1. CuInZrTe3 (No. 11): r2SCAN+rVV10 ratio of bulk to shear moduli (K/G) 2.62, compressional wave velocity 2.80 km s⁻¹, vt 1.41 km s⁻¹, Debye velocity 1.58 km s⁻¹, Debye temp. 154 K, amorphous limit of the lattice thermal conductivity 0.34 W/m-K
2. Ca3Ag3SbP2 (No. 189): DFT (r2SCAN) ratio of bulk to shear moduli (K/G) 1.64, compressional wave velocity 4.77 km s⁻¹, vt 2.77 km s⁻¹, Debye velocity 3.07 km s⁻¹, Debye temp. 329 K, amorphous limit of the lattice thermal conductivity 0.74 W/m-K
3. HfCrP (Pnma): DFT (r2SCAN) (remark: metallic, and in good metals electrons carry most of the heat) ratio of bulk to shear moduli (K/G) 1.39, compressional wave velocity 5.64 km s⁻¹, vt 3.42 km s⁻¹, Debye velocity 3.78 km s⁻¹, Debye temp. 458 K, amorphous limit of the lattice thermal conductivity 1.2 W/m-K
4. BaNb2N4 (No. 9): DFT (r2SCAN) ratio of bulk to shear moduli (K/G) 2.08, compressional wave velocity 3.54 km s⁻¹, vt 1.92 km s⁻¹, Debye velocity 2.14 km s⁻¹, Debye temp. 238 K, amorphous limit of the lattice thermal conductivity 0.57 W/m-K
5. VRh6Sb (P4/mmm): DFT (r2SCAN) (remark: metallic, and in good metals electrons carry most of the heat) ratio of bulk to shear moduli (K/G) 1.96, compressional wave velocity 6.00 km s⁻¹, vt 3.31 km s⁻¹, Debye velocity 3.69 km s⁻¹, Debye temp. 453 K, amorphous limit of the lattice thermal conductivity 1.2 W/m-K
6. C2H3AgN6O2 (No. 14): r2SCAN+rVV10 ratio of bulk to shear moduli (K/G) 2.35, compressional wave velocity 3.94 km s⁻¹, vt 2.05 km s⁻¹, Debye velocity 2.30 km s⁻¹, Debye temp. 321 K, amorphous limit of the lattice thermal conductivity 0.99 W/m-K
7. Th(SO4)(OH)2 (No. 62): DFT (r2SCAN) ratio of bulk to shear moduli (K/G) 1.90, compressional wave velocity 4.36 km s⁻¹, vt 2.42 km s⁻¹, Debye velocity 2.70 km s⁻¹, Debye temp. 345 K, amorphous limit of the lattice thermal conductivity 0.94 W/m-K
8. Dy3Ni7B2 (No. 194): DFT (r2SCAN) (remark: metallic, and in good metals electrons carry most of the heat) ratio of bulk to shear moduli (K/G) 2.01, compressional wave velocity 5.06 km s⁻¹, vt 2.77 km s⁻¹, Debye velocity 3.08 km s⁻¹, Debye temp. 391 K, amorphous limit of the lattice thermal conductivity 1.1 W/m-K
9. Sc5Mn2C7 (Cmmm): DFT (r2SCAN) (remark: metallic, and in good metals electrons carry most of the heat) ratio of bulk to shear moduli (K/G) 1.39, compressional wave velocity 7.76 km s⁻¹, vt 4.70 km s⁻¹, Debye velocity 5.20 km s⁻¹, Debye temp. 680 K, amorphous limit of the lattice thermal conductivity 1.8 W/m-K
10. C16H12Cl2CoN8 (No. 2): r2SCAN+rVV10 ratio of bulk to shear moduli (K/G) 2.78, compressional wave velocity 4.09 km s⁻¹, vt 2.02 km s⁻¹, Debye velocity 2.26 km s⁻¹, Debye temp. 303 K, amorphous limit of the lattice thermal conductivity 0.91 W/m-K
11. Ca2Rh4Ge3Sb (No. 115): DFT (r2SCAN) (remark: metallic, and in good metals electrons carry most of the heat) ratio of bulk to shear moduli (K/G) 3.26, compressional wave velocity 4.83 km s⁻¹, vt 2.25 km s⁻¹, Debye velocity 2.54 km s⁻¹, Debye temp. 285 K, amorphous limit of the lattice thermal conductivity 0.74 W/m-K
12. SrP5 (No. 11): DFT (r2SCAN) (remark: metallic, and in good metals electrons carry most of the heat) ratio of bulk to shear moduli (K/G) 1.66, compressional wave velocity 4.81 km s⁻¹, vt 2.78 km s⁻¹, Debye velocity 3.09 km s⁻¹, Debye temp. 325 K, amorphous limit of the lattice thermal conductivity 0.72 W/m-K
13. Sc3Pd2Ga4 (No. 12): DFT (r2SCAN) (remark: metallic, and in good metals electrons carry most of the heat) ratio of bulk to shear moduli (K/G) 1.88, compressional wave velocity 5.26 km s⁻¹, vt 2.93 km s⁻¹, Debye velocity 3.27 km s⁻¹, Debye temp. 376 K, amorphous limit of the lattice thermal conductivity 0.92 W/m-K
14. TiNiPdAl (No. 216): DFT (r2SCAN) (remark: metallic, and in good metals electrons carry most of the heat) ratio of bulk to shear moduli (K/G) 3.92, compressional wave velocity 5.69 km s⁻¹, vt 2.48 km s⁻¹, Debye velocity 2.81 km s⁻¹, Debye temp. 348 K, amorphous limit of the lattice thermal conductivity 1.0 W/m-K
15. La2YSb2 (No. 127): r2SCAN+rVV10 (remark: metallic, and in good metals electrons carry most of the heat) ratio of bulk to shear moduli (K/G) 1.88, compressional wave velocity 4.03 km s⁻¹, vt 2.25 km s⁻¹, Debye velocity 2.51 km s⁻¹, Debye temp. 236 K, amorphous limit of the lattice thermal conductivity 0.48 W/m-K
16. Zr6FeAu2 (No. 189): DFT (r2SCAN) (remark: metallic, and in good metals electrons carry most of the heat) ratio of bulk to shear moduli (K/G) 3.74, compressional wave velocity 4.09 km s⁻¹, vt 1.82 km s⁻¹, Debye velocity 2.05 km s⁻¹, Debye temp. 224 K, amorphous limit of the lattice thermal conductivity 0.58 W/m-K
17. AgCuInF6 (No. 15): DFT (r2SCAN) ratio of bulk to shear moduli (K/G) 3.18, compressional wave velocity 3.50 km s⁻¹, vt 1.65 km s⁻¹, Debye velocity 1.85 km s⁻¹, Debye temp. 225 K, amorphous limit of the lattice thermal conductivity 0.63 W/m-K
18. InVSe2 (P-6m2): DFT (r2SCAN) (remark: metallic, and in good metals electrons carry most of the heat) ratio of bulk to shear moduli (K/G) 1.94, compressional wave velocity 3.45 km s⁻¹, vt 1.91 km s⁻¹, Debye velocity 2.13 km s⁻¹, Debye temp. 224 K, amorphous limit of the lattice thermal conductivity 0.51 W/m-K
19. La2Ni4AlSi3 (No. 115): DFT (r2SCAN) (remark: metallic, and in good metals electrons carry most of the heat) ratio of bulk to shear moduli (K/G) 2.33, compressional wave velocity 5.57 km s⁻¹, vt 2.91 km s⁻¹, Debye velocity 3.26 km s⁻¹, Debye temp. 382 K, amorphous limit of the lattice thermal conductivity 0.98 W/m-K
20. IrZn2 (No. 63): DFT (r2SCAN) (remark: metallic, and in good metals electrons carry most of the heat) ratio of bulk to shear moduli (K/G) 2.47, compressional wave velocity 4.63 km s⁻¹, vt 2.37 km s⁻¹, Debye velocity 2.66 km s⁻¹, Debye temp. 332 K, amorphous limit of the lattice thermal conductivity 0.91 W/m-K
21. Sn2P2Se6 (tin hexaselenohypodiphosphate) (No. 7): r2SCAN+rVV10 ratio of bulk to shear moduli (K/G) 1.59, compressional wave velocity 2.85 km s⁻¹, vt 1.67 km s⁻¹, Debye velocity 1.85 km s⁻¹, Debye temp. 185 K, amorphous limit of the lattice thermal conductivity 0.39 W/m-K
22. Bi4MnFe3O12 (P1): r2SCAN+U ratio of bulk to shear moduli (K/G) 2.31, compressional wave velocity 4.49 km s⁻¹, vt 2.35 km s⁻¹, Debye velocity 2.63 km s⁻¹, Debye temp. 337 K, amorphous limit of the lattice thermal conductivity 0.95 W/m-K
23. Rh3Pb2S2 (R-3m): DFT (r2SCAN) (remark: metallic, and in good metals electrons carry most of the heat) ratio of bulk to shear moduli (K/G) 2.11, compressional wave velocity 3.98 km s⁻¹, vt 2.15 km s⁻¹, Debye velocity 2.40 km s⁻¹, Debye temp. 267 K, amorphous limit of the lattice thermal conductivity 0.65 W/m-K
24. Y5SnSe5 (C2/m): r2SCAN+rVV10 (remark: metallic, and in good metals electrons carry most of the heat) ratio of bulk to shear moduli (K/G) 1.54, compressional wave velocity 4.67 km s⁻¹, vt 2.76 km s⁻¹, Debye velocity 3.05 km s⁻¹, Debye temp. 303 K, amorphous limit of the lattice thermal conductivity 0.63 W/m-K
25. Sc4AgZn2Ga (R-3m): DFT (r2SCAN) (remark: metallic, and in good metals electrons carry most of the heat) ratio of bulk to shear moduli (K/G) 1.86, compressional wave velocity 5.21 km s⁻¹, vt 2.91 km s⁻¹, Debye velocity 3.24 km s⁻¹, Debye temp. 362 K, amorphous limit of the lattice thermal conductivity 0.86 W/m-K
26. La2Ru2Al2C (C2/m): DFT (r2SCAN) (remark: metallic, and in good metals electrons carry most of the heat) ratio of bulk to shear moduli (K/G) 2.06, compressional wave velocity 4.46 km s⁻¹, vt 2.42 km s⁻¹, Debye velocity 2.70 km s⁻¹, Debye temp. 295 K, amorphous limit of the lattice thermal conductivity 0.70 W/m-K
27. Rh2TaIn (No. 139): DFT (r2SCAN) (remark: metallic, and in good metals electrons carry most of the heat) ratio of bulk to shear moduli (K/G) 2.83, compressional wave velocity 5.00 km s⁻¹, vt 2.45 km s⁻¹, Debye velocity 2.75 km s⁻¹, Debye temp. 326 K, amorphous limit of the lattice thermal conductivity 0.87 W/m-K
28. ZrTa2Mn3 (No. 123): DFT (r2SCAN) (remark: metallic, and in good metals electrons carry most of the heat) ratio of bulk to shear moduli (K/G) 2.18, compressional wave velocity 5.38 km s⁻¹, vt 2.87 km s⁻¹, Debye velocity 3.20 km s⁻¹, Debye temp. 389 K, amorphous limit of the lattice thermal conductivity 1.0 W/m-K
29. CuCoTiS4 (No. 74): DFT (r2SCAN) ratio of bulk to shear moduli (K/G) 2.42, compressional wave velocity 6.25 km s⁻¹, vt 3.23 km s⁻¹, Debye velocity 3.62 km s⁻¹, Debye temp. 423 K, amorphous limit of the lattice thermal conductivity 1.1 W/m-K
30. Ca5Au4In (No. 123): DFT (r2SCAN) (remark: metallic, and in good metals electrons carry most of the heat) ratio of bulk to shear moduli (K/G) 2.22, compressional wave velocity 3.31 km s⁻¹, vt 1.75 km s⁻¹, Debye velocity 1.96 km s⁻¹, Debye temp. 201 K, amorphous limit of the lattice thermal conductivity 0.45 W/m-K
31. orthorhombic lithium indium disulfide: DFT (r2SCAN) ratio of bulk to shear moduli (K/G) 2.24, compressional wave velocity 4.33 km s⁻¹, vt 2.29 km s⁻¹, Debye velocity 2.56 km s⁻¹, Debye temp. 269 K, amorphous limit of the lattice thermal conductivity 0.62 W/m-K
32. Lu2MnSe4 spinel: r2SCAN+rVV10 ratio of bulk to shear moduli (K/G) 2.81, compressional wave velocity 3.76 km s⁻¹, vt 1.85 km s⁻¹, Debye velocity 2.07 km s⁻¹, Debye temp. 208 K, amorphous limit of the lattice thermal conductivity 0.47 W/m-K